DFT results

Within HSE06, BaCr₂S₃ (No. 63) is found to have a calculated smallest direct gap of 0.84 eV. Within HSE06, beta-NaFeO2-type zinc germanium nitride is found to have a calculated smallest direct gap of 3.28 eV, a density ρ of 6.06 g/cm³ and a decomposition energy ΔEd (compound minus competing phases) of -201 meV atom⁻¹. Experimentally, ZnGeN2 (Pna21) has a band gap of 3.4 eV (photoluminescence). Within r²SCAN+U, KCe3Br8 (C2/m) is found to have a calculated smallest direct gap of 0.49 eV. Within HSE06, Sr₄As₂O (No. 139) is found to have a calculated smallest direct gap of 1.90 eV and a calculated fundamental gap including spin–orbit effects of 1.75 eV. Rb₂FeSnBr₆ (No. 71) was studied in HSE06, where its calculated smallest direct gap equals 2.72 eV and its calculated fundamental gap including spin–orbit effects equals 2.57 eV. Within HSE06, K₃CoBr₅ (No. 140) is found to have a calculated smallest direct gap of 3.85 eV. KC₃O₅N₄H (No. 2) was studied in HSE06, where its calculated smallest direct gap equals 3.84 eV. NdC₆N₉ (No. 63) was studied in HSE06 (remark: 4f levels left out), where its calculated smallest direct gap equals 4.85 eV. ordered In₀.₅Al₀.₅Cl₂ (No. 62) was studied in HSE06, where its calculated smallest direct gap equals 4.90 eV and its calculated fundamental gap including spin–orbit effects equals 4.80 eV. ferrous hydroxychloride (No. 12) was studied in HSE06, where its calculated smallest direct gap equals 3.19 eV. Within r2SCAN, LiGeTaO₅ (No. 15) is found to have a calculated smallest direct gap of 4.37 eV and a calculated fundamental gap including spin–orbit effects of 4.31 eV. sulfur tetrabromide (No. 40) was studied in HSE06, where its calculated smallest direct gap equals 2.84 eV and its calculated fundamental gap including spin–orbit effects equals 2.57 eV.